Compound & Space group & Functional & Result \\
\hline
Pt$_{7}$CdGe$_{2}$ & No. 139 & r2SCAN meta-GGA & volume of the unit cell (Z = 2) 327.0 Å³; volume per atom 16.35 Å³ \\
Au$_{2}$AgSn & No. 187 & DFT-LDA & unit cell volume 82.24 Å³; number of atoms in the cell 4 \\
LaInF6 & Fm-3m & BLYP & unit cell volume 716.2 Å³; number of atoms in the cell 32; volume per atom 22.38 Å³ \\
VW$_{3}$CN$_{3}$ & No. 25 & HSE06 hybrid DFT & cell volume V 77.56 Å³; number of atoms in the cell 8; volume per atom 9.695 Å³ \\
HfIrSn & No. 216 & r2SCAN meta-GGA & unit-cell volume (12 atoms) 253.2 Å³ \\
KVBr6 & C2/m & N12 & cell volume V (Z = 2) 578.6 Å³ \\
InGaSb$_{2}$Se$_{2}$ & No. 6 & DFT-LDA & unit-cell volume 179.2 Å³; number of atoms in the cell 6 \\
PbZnTe$_{2}$ & No. 140 & GGA-PBEsol & cell volume 428.2 Å³; number of formula units Z 4 \\
ScZrTa$_{4}$C$_{4}$ & No. 166 & r2SCAN meta-GGA & unit cell volume (hexagonal axes) 403.2 Å³; number of atoms in the cell 30 \\
Ni$_{5}$O$_{4}$(AsO$_{4}$)$_{2}$ & No. 12 & r2SCAN meta-GGA & unit cell volume 400.1 Å³; number of atoms in the cell 38; volume per atom 10.53 Å³ \\
ordered Sr$_{0.75}$Ca$_{0.25}$S & No. 123 & r2SCAN meta-GGA & volume of the conventional unit cell 212.8 Å³; number of atoms in the cell 8; volume per atom 26.60 Å³ \\
CsFeCu$_{3}$As$_{2}$ & No. 164 & r²SCAN+rVV10 & unit cell volume (Z = 2) 268.7 Å³ \\